Computed values

Q: What does r²SCAN+rVV10 give for MnSbS₂Br in C2/m (at 300 K)?
A: The median speed of heat-carrying phonons along the highest-κ direction is 1.6 km/s and the median lifetime of heat-carrying phonons along the direction of highest thermal conductivity is 4.8 ps.

Q: What does r²SCAN+rVV10 give for K2VAs2 in Ibam (at 300 K)?
A: The median speed of heat-carrying phonons along the highest-κ direction is 2.3 km/s and the median lifetime of heat-carrying phonons along the direction of highest thermal conductivity is 5.0 ps.

Task: estimate the DFT-r2SCAN result for SrGaAlS4 in P4/nbm (at 300 K).
Answer: median speed of heat-carrying phonons along the highest-κ direction 3.2 km/s and median lifetime of heat-carrying phonons along the direction of highest thermal conductivity 5.1 ps

Q: What does DFT-r2SCAN give for α-quartz BeF2 in P3121 (at 300 K)?
A: The median group velocity v_g of the heat carriers is 2.6 km/s.

Q: What does r²SCAN+U give for CeOCl in P4/nmm (at 300 K)?
A: The median speed of heat-carrying phonons along the highest-κ direction is 2.1 km/s and the median lifetime of heat-carrying phonons along the direction of highest thermal conductivity is 4.9 ps.

Q: What does DFT-r2SCAN give for FePt₃O₈ in P6₃mc (at 600 K)?
A: The median speed of heat-carrying phonons along the highest-κ direction is 2.4 km/s and the median lifetime of heat-carrying phonons along the direction of highest thermal conductivity is 14 ps.

Q: What does r²SCAN+rVV10 give for α-Hg2MoO4 in C2/c (at 600 K)?
A: The median speed of heat-carrying phonons along the highest-κ direction is 2.0 km/s and the median lifetime of heat-carrying phonons along the direction of highest thermal conductivity is 5.8 ps.

Q: What does DFT-r2SCAN give for Cs₃GdSb₂O₆ in P3̄m1 (at 600 K)?
A: The κ-weighted median phonon group velocity for transport along the least conductive direction is 1.3 km/s and the median relaxation time τ of the heat carriers in the most thermally resistive direction is 8.1 ps.

Q: What does DFT-r2SCAN give for YbBi₂O₄Br in P4/mmm (at 600 K)?
A: The κ-weighted median phonon group velocity for transport along the least conductive direction is 1.5 km/s and the median relaxation time τ of the heat carriers in the most thermally resistive direction is 19 ps.

Task: estimate the r²SCAN+rVV10 result for USb₂O₆ in C2/m (at 300 K).
Answer: κ-weighted median phonon group velocity for transport along the least conductive direction 1.4 km/s and median relaxation time τ of the heat carriers in the most thermally resistive direction 22 ps

Task: estimate the r²SCAN+rVV10 result for Sn2TeSe3 in Pm (at 600 K).
Answer: κ-weighted median phonon group velocity for transport along the least conductive direction 1.1 km/s and median relaxation time τ of the heat carriers in the most thermally resistive direction 24 ps

Task: estimate the r²SCAN+rVV10 result for Cu(O₂)F in C222₁ (at 600 K).
Answer: κ-weighted median phonon group velocity for transport along the least conductive direction 1.6 km/s and median relaxation time τ of the heat carriers in the most thermally resistive direction 3.2 ps

Q: What does DFT-r2SCAN give for Ca₂H₃Br in P3̄m1 (at 300 K)?
A: The median group velocity v_g of the heat carriers is 2.7 km/s.

Q: What does DFT-r2SCAN give for BaP2O6 in P212121 (at 600 K)?
A: The κ-weighted median phonon group velocity for transport along the least conductive direction is 1.8 km/s and the median relaxation time τ of the heat carriers in the most thermally resistive direction is 1.9 ps.

Task: estimate the DFT-r2SCAN result for SrRhRuO₆ in P312 (at 600 K).
Answer: median speed of heat-carrying phonons along the highest-κ direction 2.1 km/s and median lifetime of heat-carrying phonons along the direction of highest thermal conductivity 2.7 ps

Task: estimate the r²SCAN+rVV10 result for InSiTe3 in P-31m (at 300 K).
Answer: κ-weighted median phonon group velocity for transport along the least conductive direction 1.2 km/s and median relaxation time τ of the heat carriers in the most thermally resistive direction 57 ps